WC predicts that Ag (Fm-3m) has a DOS within ~0.2 eV of E_F of 0.264 states/eV per atom and an average band velocity magnitude at E_F of 14.16 10⁵ m/s.

MS-B86bl predicts that Be2Ta (P6/mmm) has a DOS within ~0.2 eV of E_F of 0.310 states/eV per atom and an average band velocity magnitude at E_F of 5.533 10⁵ m/s.

r²SCAN-L gives trigonal Hf-Ni-Zn-Al compound Hf2Ni4ZnAl (P-3m1, #164) a DOS within ~0.2 eV of E_F of 0.653 states/eV per atom.

r²SCAN predicts that a (110) film of Sn3AsTe2 (~12 Å thick, indexed on the ordered crystal's axes, outermost Sn replaced by Pb) (remark: doubtful) has a DOS within ~0.2 eV of E_F of 0.380 states/eV per atom.

GGA-PBEsol predicts that tetragonal barium scandium bismuth nitride (Ba2ScBiN6) (P4/mmm, #123) (+2.4% strain along the [110] axis, no transverse cell relaxation) has a DOS within ~0.2 eV of E_F of 1.069 states/eV per atom, a ΔE vs. the undeformed cell of 4.036 meV atom⁻¹ and a σ_uniaxial (tensile > 0) of 3.373 GPa.

WC predicts that tetragonal molybdenum silicide (Mo2Si) (I4/mcm, #140) has a DOS within ~0.2 eV of E_F of 0.776 states/eV per atom.

GGA-PBEsol gives tetragonal Rh-Au-Zn compound RhAu2Zn3(110) surface (P4/mmm, #123) (film thickness 8.6 Å) (remark: doubtful) a DOS within ~0.2 eV of E_F of 0.373 states/eV per atom.

vdW-DF-C09 gives tetragonal La-Ir-Al compound LaIrAl3(100) surface (I4mm, #107) (film thickness 8.6 Å) (remark: doubtful) a DOS within ~0.2 eV of E_F of 0.639 states/eV per atom.

PBEsol+SOC gives RuFeCoGa (F-43m) a DOS within ~0.2 eV of E_F of 0.751 states/eV per atom, a maximum atom-resolved spin moment of 2.767 μB and a maximum on-site orbital magnetic moment (absolute value) of 0.068 μB.

r²SCAN predicts that In7Sn3 (C2/m) has a DOS within ~0.2 eV of E_F of 0.458 states/eV per atom.

vdW-DF-cx gives tetragonal tantalum niobium vanadium nitride (Ta2NbVN4) (P4mm, #99) (remark: not the ground state; doubtful) a DOS within ~0.2 eV of E_F of 0.574 states/eV per atom.

WC predicts that MnIn2 (P4/mmm) has a DOS within ~0.2 eV of E_F of 0.792 states/eV per atom, an average band velocity magnitude at E_F of 3.881 10⁵ m/s, a spin polarisation near the Fermi level of -23.96 % and a maximum atom-resolved spin moment of 2.947 μB.

TM gives a (001) film of Sc3GeS2 (~11 Å thick ({110} of the parent cubic lattice), outermost Sc replaced by Y) a DOS within ~0.2 eV of E_F of 0.429 states/eV per atom.

GGA-PBEsol gives monoclinic Co-Fe compound Co2Fe (C2/c, #15) (uniaxial strain ∥ [010]: -1.2%) a DOS within ~0.2 eV of E_F of 1.113 states/eV per atom, a spin polarisation near the Fermi level of -46.39 %, a maximum atom-resolved spin moment of 2.503 μB, a ΔE vs. the undeformed cell of 0.725 meV atom⁻¹ and a σ_uniaxial (tensile > 0) of -1.898 GPa.

r²SCAN+SOC predicts that L12 NiPt3 (Pm-3m) has a DOS within ~0.2 eV of E_F of 1.339 states/eV per atom, a maximum atom-resolved spin moment of 0.970 μB and a maximum on-site orbital magnetic moment (absolute value) of 0.078 μB.

r²SCAN+SOC gives cubic V-Pd compound VPd3 (Pm-3m, #221) (uniaxial strain ∥ [001]: +4.5%) (remark: doubtful: the cells may be in different spin or electronic states, so their differences needn't come from the stated change) a DOS within ~0.2 eV of E_F of 0.871 states/eV per atom and a maximum atom-resolved spin moment of 1.648 μB.